Simulation summary

K2Ni(SO4)2·6H2O(10-2) in P2_1/c, monoclinic, terminated by a half layer of H over a half layer of H and H, from the bulk band edges by r2SCAN+U → E_vac − E_VBM 6.33 eV